DFT results

[r²SCAN+rVV10] MgNb2RuSe6 [P63/mcm]: unit cell volume = 428.0 Å³, number of atoms in the cell = 20
[BLYP] Li2O [Fm-3m]: unit cell volume = 99.84 Å³, number of atoms in the cell = 12, volume per atom = 8.320 Å³
[DFT (PBE)] BeIr2 [I4/mcm]: unit cell volume = 147.1 Å³, number of formula units Z = 4
[r²SCAN+D3(BJ)] SSeSn [Cm]: unit cell volume (Z = 6) = 445.1 Å³, volume per atom = 24.73 Å³